First-principles data

Sb₄P₆Se₁₈ (space group P2₁/c), Hᵢ, at the allowed chemical potentials that minimize its formation energy
functional: r²SCAN+rVV10 with HSE06 band edges
E_form (E_F at midgap): 1.14 eV

Nb₃Bi₇O₁₈ (space group P1), Biᵢ, at the allowed chemical potentials that minimize its formation energy
functional: r²SCAN with HSE06 band edges
remark: further charges may be stable
E_form (E_F at midgap): 0.91 eV

AgAlO2 (space group Pna21), F on O's site, site 4a at 0.12 0.17 0.44, in equilibrium with the phases into which the crystal would decompose
functional: r²SCAN with HSE06 band edges
E_form (E_F at midgap): 0.86 eV

CaZnO2 (space group Pna21), N on O's site, site 4a at 0.1 0.14 0.45, in the growth that favours it most
functional: r²SCAN with HSE06 band edges
E_form (E_F at midgap): 2.61 eV

Al₂La₄O₉ (space group P2₁/c), La(Al), 4e position (0.15, 0.19, 0.62), grown under conditions most conducive to this defect
functional: r²SCAN with HSE06 band edges
E_form (E_F at midgap): 1.93 eV

CaCN2 (space group R-3m), interstitial H, in the growth that favours it most
functional: r²SCAN with HSE06 band edges
E_form (E_F at midgap): 2.23 eV

CdZnSe2 (space group R3m), Nd on Cd's site, in the growth that favours it most
functional: r²SCAN+rVV10 with HSE06 band edges
E_form (E_F at midgap): 1.09 eV

MoDyO₄Cl (space group C2/m), Va(Dy), at the allowed chemical potentials that minimize its formation energy
functional: r²SCAN with HSE06 band edges
E_form (E_F at midgap): 4.78 eV